| formula | space group | method | result |
|---|---|---|---|
| Mg3NiO4 | Cmmm | HSE06 | unit cell volume 147.4 Å³; number of atoms in the cell 16 |
| BBr4Na | Cmcm | r²SCAN+rVV10 | unit cell volume 669.1 Å³; number of formula units Z 4; volume per atom 27.88 Å³ |
| intermetallic BaCa | Pm-3m | PBEsol | unit cell volume 98.97 Å³; number of formula units Z 1 |
| TaGe (tantalum germanide) | F-43m | SevenNet-0 (machine-learned potential) | unit cell volume (8 atoms) 195.3 Å³ |
| Ag6SnBi | P4/mmm | r2SCAN | unit cell volume 157.0 Å³; number of atoms in the cell 8 |
| YCuP2 | I-4m2 | r2SCAN | unit cell volume 140.5 Å³; number of formula units Z 2; volume per atom 17.56 Å³ |
| ZrCoNiSi2 (zirconium cobalt nickel silicide) | I-4m2 | PBEsol | unit cell volume (Z = 2) 132.8 Å³ |
| Al5B2N8Y | P3m1 | PBEsol | unit cell volume (16 atoms) 161.7 Å³; volume per atom 10.11 Å³ |